First-principles data

compound, theory, remark, result
La2Pd2O5 (110) [P42/m]/WS2 (0001) [P63/mmc] stack, r2SCAN+rVV10, -, ideal work of separation 0.62 J m⁻²; d_min (film–substrate) 2.77 Å; potential step due to the interface dipole -0.87 eV
Ba2ZrO4 (001) [I4/mmm]/MgI2 (0001) [P-3m1] stack, r2SCAN+rVV10, -, ideal work of separation 0.245 J m⁻²; d_min (film–substrate) 3.36 Å; potential step due to the interface dipole -0.206 eV
Bi2O2S (110) [Pnnm]/GaAs (100) [F-43m] stack, r2SCAN+rVV10, -, ideal work of separation 0.62 J m⁻²; d_min (film–substrate) 1.87 Å
Rh(111) on CaMoO4(112) (scheelite structure), r2SCAN+rVV10, this method failed a lab check: a work of adhesion's change between two substrates, ideal work of separation 0.920 J m⁻²; work of adhesion (capped at twice the metal surface energy) 0.916 J m⁻²; contact angle 131 degrees
Pm-3m LaCd(111) on R-3c Al2O3(0001), r2SCAN+rVV10, this method failed a lab check: work of separation, ideal work of separation 1.97 J m⁻²
MoTe2 (0001) [P63/mmc]/Sc2Si2O7 (010) [C2/m] stack, r2SCAN+rVV10, -, ideal work of separation 0.44 J m⁻²; d_min (film–substrate) 3.05 Å; potential step due to the interface dipole -0.07 eV
NdSb (100) [Fm-3m]/YSi2 (10-10) [P6/mmm] stack, r2SCAN+rVV10, -, ideal work of separation 1.02 J m⁻²; d_min (film–substrate) 2.72 Å; contact potential difference Φ(NdSb) − Φ(YSi2) -0.613 eV
F-43m ZnTe(110) on C2/c Y2SiO5(10-1), r2SCAN+rVV10, -, ideal work of separation 0.706 J m⁻²; d_min (film–substrate) 1.96 Å; potential step due to the interface dipole 1.33 eV